Crystal & Symmetry & Functional & Result \\
\hline
Na$_2$InSbIBr$_5$ & No. 1 & DFT (r2SCAN) & cell volume (Z = 1) 346.9 Å³ \\
hexagonal La2O3 & P-3m1 & optB88-vdW & cell volume (Z = 1) 82.30 Å³ \\
ordered Mg$_{0.5}$Hg$_{0.5}$F$_2$ & No. 123 & DFT-LDA & cell volume (6 atoms) 69.57 Å³ \\
sodium metathioborate & No. 160 & DFT (PBE) & cell volume (hexagonal axes) 216.5 Å³; number of atoms in the cell 12; volume per atom 18.04 Å³ \\
CrPd2Zn & Fmmm & DFT (PBEsol) & cell volume 223.1 Å³; number of formula units Z 4 \\
LuTaO4 & Cmmm & SevenNet-0 (machine-learned potential) & cell volume 156.2 Å³; number of atoms in the cell 12 \\
perovskite caesium cadmium fluoride & - & DFT (PBE) & cell volume 94.76 Å³; number of atoms in the cell 5 \\
gold monoiodide & No. 216 & PET-OMAD-S+D3(BJ) (machine-learned potential) & cell volume 249.9 Å³; number of formula units Z 4 \\
Ga$_4$NPAs$_2$ & No. 121 & DFT (r2SCAN) & cell volume 300.4 Å³; number of formula units Z 2 \\
Cs2Mn3I8 & C2/m & r²SCAN+U+rVV10 & cell volume (Z = 2) 1122 Å³ \\
Hf$_2$MoRu & No. 123 & DFT (r2SCAN) & cell volume 69.64 Å³; number of atoms in the cell 4; volume per atom 17.41 Å³ \\
GaAl & Aem2 & DFT (PBE) & cell volume 162.5 Å³; number of atoms in the cell 8; volume per atom 20.32 Å³ \\
CuAu-ordered GaAlN2 & P-4m2 & PBE+D3(BJ) & cell volume (4 atoms) 43.85 Å³; volume per atom 10.96 Å³ \\
TaTe2 & Fmm2 & r²SCAN+rVV10 & cell volume 336.1 Å³; number of atoms in the cell 12 \\
LaSbO4 & P21/c & DFT (r2SCAN) & cell volume (24 atoms) 330.5 Å³ \\
PbZrS3 & Pnma & DFT (PBE) & cell volume (20 atoms) 503.5 Å³ \\
CaCo$_2$N$_2$ & No. 164 & DFT (r2SCAN) & cell volume 55.95 Å³; number of formula units Z 1 \\
TiMoOs$_2$ & No. 225 & DFT (r2SCAN) & cell volume (16 atoms) 237.0 Å³; volume per atom 14.81 Å³ \\
In2PSb & C2/m & GAM & cell volume 212.4 Å³; number of formula units Z 2 \\
Fe2Pt3Co3 & P4mm & DFT (PBEsol) & cell volume 100.3 Å³; number of formula units Z 1 \\
carborundum & No. 44 & DFT (r2SCAN) & cell volume (Z = 4) 90.27 Å³; volume per atom 11.28 Å³ \\
(N$_3$S$_4$)(Br$_3$) & No. 63 & r²SCAN+D4 & cell volume 1020 Å³; number of atoms in the cell 40 \\
La$_5$Si$_3$ & No. 140 & DFT (PBEsol) & cell volume 851.2 Å³; number of atoms in the cell 32 \\
GaIn3As4 & R3m & PET-MAD-S 1.6 (machine-learned potential) & cell volume (hexagonal axes) 649.1 Å³; number of formula units Z 3 \\